Calculated properties

NaNbSe2 (space group P63/mmc) by MACE-MPA-0 (machine-learned potential) => cell volume V 166.7 Å³, number of atoms in the cell 8
hexagonal ScLa (space group P-6m2) by PET-OMat-S (machine-learned potential) => unit cell volume 61.47 Å³, number of atoms in the cell 2
orthorhombic LuNiSi3 (space group Cmmm) by vdW-DF-cx => cell volume (20 atoms) 311.2 Å³
AgCu2Al (space group F-43m) by DFT (r2SCAN) => volume of the unit cell (16 atoms) 218.4 Å³
orthorhombic PdCu5 (space group Cmmm) by hybrid DFT (HSE06) => volume of the unit cell 150.2 Å³, number of formula units Z 2
TiNb4C2N3 (space group R3m) by PET-MAD-S 1.6 (machine-learned potential) => conventional cell volume (hexagonal axes) 326.5 Å³, number of formula units Z 3
orthorhombic ZrTiTaGe2 (space group Cmmm) by DFT (r2SCAN) => unit-cell volume 345.1 Å³, number of atoms in the cell 20
La2Cu4GaSi3 (space group P-4m2) by DFT (r2SCAN) => cell volume (Z = 1) 172.9 Å³, volume per atom 17.29 Å³
Hf4TiWSi2O16 (space group P-4m2) by DFT-LDA => cell volume V (24 atoms) 270.5 Å³
tetragonal Co3Cu2Pd2Ni (space group P-4m2) by EAM (force field) => volume of the conventional unit cell (Z = 1) 98.60 Å³
Ca2VO4 (space group I4/mmm) by DFT (r2SCAN) => unit cell volume (14 atoms) 166.7 Å³, volume per atom 11.90 Å³
cubic IrPdCuAl (space group F-43m) by DFT-LDA => cell volume V (16 atoms) 207.3 Å³
monoclinic Ta4Si (space group C2/m) by DFT (r2SCAN) => unit cell volume 343.4 Å³, number of formula units Z 4
Zr2Cu3Al (space group Fmmm) by PET-OMat-S (machine-learned potential) => unit cell volume 768.8 Å³, number of formula units Z 8, volume per atom 16.02 Å³
SrCaSn2S4 (space group P2/m) by optB86b-vdW => volume of the conventional unit cell (8 atoms) 200.9 Å³
monoclinic CoPtNi2 (space group C2/m) by LAK => conventional cell volume 101.8 Å³, number of atoms in the cell 8, volume per atom 12.72 Å³
cubic SrSnO3 (space group Pm-3m) by DFT (PBE) => cell volume V (Z = 1) 68.97 Å³
Rb2KInBr4 (space group P2/m) by optB88-vdW => cell volume (8 atoms) 307.8 Å³, volume per atom 38.48 Å³
monoclinic FeNbCl6 (space group C2) by r2SCAN+U+rVV10 => unit cell volume 393.1 Å³, number of atoms in the cell 16
cubic TiMnRhSi (space group F-43m) by DFT (r2SCAN) => unit-cell volume 200.8 Å³, number of formula units Z 4, volume per atom 12.55 Å³
MnO2 (space group P42/m) by r2SCAN+U => unit cell volume (18 atoms) 250.0 Å³, volume per atom 13.89 Å³
monoclinic K2PbGeO4 (space group C2) by DFT (PBEsol) => unit cell volume 281.0 Å³, number of atoms in the cell 16, volume per atom 17.56 Å³
hcp niobium by DFT (PBEsol) => unit cell volume (2 atoms) 35.96 Å³, volume per atom 17.98 Å³
monoclinic Mg2NiN2 (space group C2/m) by hybrid DFT (HSE06) => volume of the unit cell 243.7 Å³, number of atoms in the cell 20, volume per atom 12.18 Å³